We ran r²SCAN on NbPd6Sn in #123 and found that its bare conduction-electron plasma energy E_p is 3.15 eV, its minimum unscreened ħω_p over polarizations is 3.10 eV, its energy of the lowest plasmon mode is 19.99 eV, its solar absorptivity of the opaque material is 38 %, its VLT (10 nm film) is 12 % and its hyperbolic bandwidth is 0.00 eV.
We ran r²SCAN on Li4P3 in Pnma and found that its bare conduction-electron plasma energy E_p is 2.38 eV, its minimum unscreened ħω_p over polarizations is 0.65 eV, its energy of the lowest plasmon mode is 1.85 eV, its photon-energy span of the clear window above the plasmon is 0.00 eV, its solar absorptivity of the opaque material is 67 % and its VLT (10 nm film) is 63 %.
We ran r²SCAN on TmIn3 in #221 and found that its bare conduction-electron plasma energy E_p is 6.62 eV, its energy of the lowest plasmon mode is 12.35 eV, its localised surface plasmon Q factor (−ε_1/ε_2) for 633 nm light is 0.52, its solar absorptivity of the opaque material is 28 %, its VLT (10 nm film) is 16 % and its absorptive part ε_2 of the interband dielectric function averaged from 800 to 2500 nm is 39.
When GaZr4Se8 in #166 is calculated with r2SCAN+rVV10, the bare conduction-electron plasma energy E_p is 2.12 eV, the minimum unscreened ħω_p over polarizations is 0.84 eV, the energy of the lowest plasmon mode is 18.37 eV, the solar absorptivity of the opaque material is 65 %, the VLT (10 nm film) is 32 % and the hyperbolic bandwidth is 0.21 eV.